| formula | symmetry | case | functional | result |
|---|---|---|---|---|
| monoclinic Al2Li2SSe3 | C2 | - | DFT-r2SCAN | frequency of the lowest Γ-point optical mode (negative values denote imaginary frequencies) 87.63 cm⁻¹; average high-frequency dielectric constant 4.436; n_avg (long-wavelength limit, mean over directions) 2.106 |
| orthorhombic Ga3In2P2As3 | Imm2 | (001) in-plane biaxial strain of +2% | DFT-HSE06 | frequency of the lowest Γ-point optical mode (negative values denote imaginary frequencies) 54.06 cm⁻¹ |
| cubic Al3Ge | Pm-3m | - | DFT-PBEsol | frequency of the lowest Γ-point optical mode (negative values denote imaginary frequencies) 81.82 cm⁻¹; electron-phonon coupling parameter 0.970; electron mean free path λ (300 K) 8.038 nm |
| B3P2Sb | Imm2 | at 2 GPa | DFT-PBEsol | frequency of the lowest Γ-point optical mode (negative values denote imaginary frequencies) 170.2 cm⁻¹; κ_l,avg (300 K) 151.8 W/(m·K); isotopically pure lattice thermal conductivity κ_pure at room temperature, averaged over x, y and z 168.9 W/(m·K) |
| Mg2Ir2Al | Immm | - | MACE-MPA-0 (machine-learned potential) | frequency of the lowest Γ-point optical mode (negative values denote imaginary frequencies) 71.28 cm⁻¹ |
| ZrGe | Cmcm | +3% biaxial strain in the (001) plane | DFT (LDA) | frequency of the lowest Γ-point optical mode (negative values denote imaginary frequencies) 87.59 cm⁻¹ |
| In5NP2As2 | R3m | - | DFT-PBEsol | frequency of the lowest Γ-point optical mode (negative values denote imaginary frequencies) 31.08 cm⁻¹ |
| tetragonal SnWCa4O8 | P4/mmm | - | MACE-MPA-0 (machine-learned potential) | frequency of the lowest Γ-point optical mode (negative values denote imaginary frequencies) -87.25 cm⁻¹ |
| tetragonal ZrLi4S4 | I-42m | - | DFT-PBEsol | frequency of the lowest Γ-point optical mode (negative values denote imaginary frequencies) 113.1 cm⁻¹; average high-frequency dielectric constant 4.097; n_avg (long-wavelength limit, mean over directions) 2.024; Δn (n_e − n_o) -0.006 |
| rhombohedral In2SiO | R-3m | - | DFT-r2SCAN | frequency of the lowest Γ-point optical mode (negative values denote imaginary frequencies) 43.55 cm⁻¹ |
| tetragonal ZnZrMg | P4/nmm | +3.6% biaxial strain in (001), no Poisson relaxation | DFT-PBEsol | frequency of the lowest Γ-point optical mode (negative values denote imaginary frequencies) 66.85 cm⁻¹ |
| tetragonal CdCuAgSiSe4 | I-4 | - | PET-OMat-S (machine-learned potential) | frequency of the lowest Γ-point optical mode (negative values denote imaginary frequencies) 35.59 cm⁻¹ |